DFT (PBEsol) gives InGaAsSb in I-4m2 a unit cell volume of 909.5 Å³, a number of formula units Z of 8 and a volume per atom of 28.42 Å³.
r²SCANh gives tetragonal BaTiO3 a cell volume (Z = 1) of 64.50 Å³.
SevenNet-l3i5 (machine-learned potential) gives V3CrN4 in R-3m, No. 166 a volume of the conventional unit cell (hexagonal axes) of 212.7 Å³ and a number of atoms in the cell of 24.
r2SCAN meta-GGA predicts that Be4AlO4N in R-3m, No. 166 has a unit cell volume (hexagonal axes) of 217.8 Å³ and a number of formula units Z of 3.
r2SCAN meta-GGA predicts that RuBeGe in P4/nmm, No. 129 has a unit cell volume (Z = 2) of 75.96 Å³.
r2SCAN meta-GGA predicts that C15 LaNi2 has a conventional cell volume of 390.6 Å³ and a number of formula units Z of 8.
r2SCAN meta-GGA predicts that Ti3TaS6 in R-3, No. 148 has a volume of the unit cell (hexagonal axes) of 531.9 Å³ and a number of formula units Z of 3.
HSE06 hybrid DFT gives Lu2OS2 in P21/c, No. 14 a cell volume of 367.2 Å³ and a number of formula units Z of 4.
r2SCAN meta-GGA predicts that SiB2 in P6/mmm, No. 191 has a unit cell volume (Z = 1) of 26.79 Å³.
SevenNet-0+D3(BJ) (machine-learned potential) predicts that Al4TeSe2S in P3m1, No. 156 has a unit cell volume of 200.9 Å³ and a number of atoms in the cell of 8.
r²SCAN+U gives Rb3MnF5 in I4/mcm a cell volume of 702.4 Å³ and a number of atoms in the cell of 36.
r²SCAN+rVV10 gives Ta2Te3 in C2/m, No. 12 a conventional cell volume (20 atoms) of 529.4 Å³.
rev-vdW-DF2 predicts that MgGa2H8 in P-3m1, No. 164 has a unit cell volume (Z = 1) of 137.8 Å³ and a volume per atom of 12.52 Å³.
DFT-LDA gives Ca2SeTe in R-3m a unit cell volume (hexagonal axes) of 326.8 Å³, a number of formula units Z of 3 and a volume per atom of 27.24 Å³.
PET-OMat-S (machine-learned potential) predicts that VMoNi4 in Pmmn has a unit-cell volume (12 atoms) of 142.1 Å³.
vdW-DF-C09 predicts that NbCuZn2 in P4/mmm, No. 123 has a conventional cell volume (4 atoms) of 55.60 Å³.
PET-OMAD-S (machine-learned potential) predicts that pyrite-type MgTe2 in Pa-3 has a cell volume of 342.6 Å³, a number of atoms in the cell of 12 and a volume per atom of 28.55 Å³.
DFT (PBEsol) predicts that hexagonal YAlO3 has a cell volume V (Z = 2) of 116.8 Å³ and a volume per atom of 11.68 Å³.
DFT (PBEsol) predicts that WTi3O8 in Cm, No. 8 has a unit-cell volume (Z = 2) of 270.7 Å³.
r²SCAN+U predicts that Fe7O10 in C2/m, No. 12 has a unit cell volume of 377.4 Å³, a number of formula units Z of 2 and a volume per atom of 11.10 Å³.
WC gives SnGeO4 in P2/c, No. 13 a unit cell volume of 129.6 Å³, a number of formula units Z of 2 and a volume per atom of 10.80 Å³.
DFT (PBEsol) gives Ni3C in P6322, No. 182 a cell volume of 75.65 Å³ and a number of formula units Z of 2.
r²SCAN+U gives MnFe2O4 in I212121, No. 24 a cell volume (56 atoms) of 621.6 Å³.
DFT-LDA gives SiGeS2Se2 in Imma, No. 74 a cell volume of 564.2 Å³ and a number of atoms in the cell of 24.